DFT results

HSE06 hybrid DFT gives a random alloy of Mg0.756Zn0.244Te (F-43m) a theoretical Eg (with SOC) of 2.71 eV and a theoretical bowing parameter b of the energy gap of 0.61 eV.

r2SCAN meta-GGA predicts that Au2La3Si4 (C2/m, monoclinic) has a theoretical Eg (with SOC) of 0.00 eV.

HSE06 hybrid DFT predicts that Sn3Te2Se (P-3m1) has a theoretical Eg (with SOC) of 0.12 eV.

r²SCAN+U gives Np3AgRb4O12 (Im-3m, cubic) a theoretical Eg (with SOC) of 0.00 eV.

r2SCAN meta-GGA gives Ir3WV (P-1, triclinic) a theoretical Eg (with SOC) of 0.00 eV.

HSE06 hybrid DFT predicts that CuSbSe2 (Pm, monoclinic) has a theoretical Eg (with SOC) of 0.00 eV. In the lab, CuSbSe2 (Pnma) shows an optical gap of 1.05 eV.

r2SCAN meta-GGA predicts that InAuMgSc (F-43m, cubic) has a theoretical Eg (with SOC) of 0.00 eV.

r2SCAN meta-GGA predicts that Zn5CuPt6 (Immm, orthorhombic) has a theoretical Eg (with SOC) of 0.00 eV.

HSE06 hybrid DFT gives Sn2Cu4S5 (R-3m, rhombohedral) a theoretical Eg (with SOC) of 0.00 eV.

HSE06 hybrid DFT gives B1 YSb a theoretical Eg (with SOC) of 0.00 eV.

HSE06 hybrid DFT gives ZnMg30SrO32 (P4/mmm, tetragonal) a theoretical Eg (with SOC) of 5.66 eV.

r2SCAN meta-GGA gives RhCo3Sb4 (P2/m, monoclinic) a theoretical Eg (with SOC) of 0.00 eV.

r2SCAN meta-GGA gives Hf3PdPt12 (P4/mmm) a theoretical Eg (with SOC) of 0.00 eV.

r2SCAN meta-GGA gives RbPtTeO6 (P312) a theoretical Eg (with SOC) of 0.10 eV.

r2SCAN meta-GGA gives Rh4WTi5 (P4/mmm, tetragonal) a theoretical Eg (with SOC) of 0.00 eV.

r2SCAN meta-GGA predicts that HfZrGa2 (I41md) has a theoretical Eg (with SOC) of 0.00 eV.